{"formula": "MgYPt4Al2", "sg": "R-3m", "xc": "DFT (r2SCAN)", "unit-cell volume (hexagonal axes, 24 atoms) [Å³]": 407.0}
{"formula": "Zr3WRu2Si3", "sg": "#38", "xc": "DFT (PBEsol)", "unit-cell volume [Å³]": 284.8, "number of formula units Z": 2}
{"formula": "CuZrTiS4", "sg": "#74", "xc": "DFT (r2SCAN)", "unit-cell volume [Å³]": 532.3, "number of atoms in the cell": 28}
{"formula": "BiCu2InTe4", "sg": "#166", "xc": "r²SCAN+rVV10", "unit-cell volume (hexagonal axes, Z = 6) [Å³]": 1420, "volume per atom [Å³]": 29.59}
{"formula": "AlB4P5", "sg": "#8", "xc": "PET-OMAD-S (machine-learned potential)", "remark": "doubtful: the cell isn't fully relaxed", "unit-cell volume [Å³]": 260.4, "number of atoms in the cell": 20, "volume per atom [Å³]": 13.02}
{"formula": "Ca3HgO", "sg": "#221", "xc": "DFT (LDA)", "unit-cell volume [Å³]": 105.8, "number of formula units Z": 1, "volume per atom [Å³]": 21.16}
{"formula": "PbHfSb2S2", "sg": "#99", "xc": "PET-MAD-S 1.6 (machine-learned potential)", "unit-cell volume (6 atoms) [Å³]": 147.3}
{"formula": "Ta2Si", "sg": "I4/mcm", "xc": "MACE-MPA-0 (machine-learned potential)", "unit-cell volume (12 atoms) [Å³]": 194.4}